Formula & Space group & Method & Result \\
\hline
tetragonal Zn2SSe & P-4m2, no. 115 & SG4 & cell volume V 83.00 Å³; number of formula units Z 1; volume per atom 20.75 Å³ \\
Ca2Sb2O7 & Imma & r²SCAN & unit cell volume 559.7 Å³; number of atoms in the cell 44 \\
cubic Ta3SiC4 & P-43m, no. 215 & PBE & cell volume V 106.6 Å³; number of formula units Z 1; volume per atom 13.32 Å³ \\
PtPd5Si3 & Amm2 & PBE & cell volume (18 atoms) 261.5 Å³ \\
tetragonal SrInBi & P4/nmm, no. 129 & r²SCAN & cell volume (Z = 2) 208.0 Å³ \\
KCr3Se3 & P63/m & r²SCAN & volume of the conventional unit cell 323.0 Å³; number of formula units Z 2 \\
tetragonal SnGe2O6 & P42/mnm, no. 136 & r²SCAN & unit cell volume (Z = 2) 183.6 Å³; volume per atom 10.20 Å³ \\
monoclinic Zn2SnTe2Se2 & P2, no. 3 & HISS & unit cell volume (7 atoms) 200.8 Å³; volume per atom 28.69 Å³ \\
Sr2CdTeO6 & C2/m & PBEsol & conventional cell volume (20 atoms) 272.6 Å³ \\
monoclinic Cs4MgCdSi2 & C2/m, no. 12 & r²SCAN & unit-cell volume (16 atoms) 665.5 Å³ \\
tetragonal BeGeSb2 & I-42d, no. 122 & PBEsol & cell volume V (Z = 4) 398.9 Å³ \\
monoclinic Ti2PtNiSi4 & Pm, no. 6 & LDA & unit-cell volume 113.3 Å³; number of formula units Z 1 \\
cubic Ti3Pt & Pm-3n, no. 223 & TM & cell volume 125.7 Å³; number of atoms in the cell 8 \\
MgNbCu4 & F-43m & PBEsol & unit cell volume (24 atoms) 323.4 Å³ \\
trigonal Hf5TiC6 & P-3m1, no. 164 & r²SCAN & unit cell volume (Z = 1) 145.3 Å³ \\
La2ON & R-3m & PBEsol & cell volume (hexagonal axes) 207.1 Å³; number of atoms in the cell 12 \\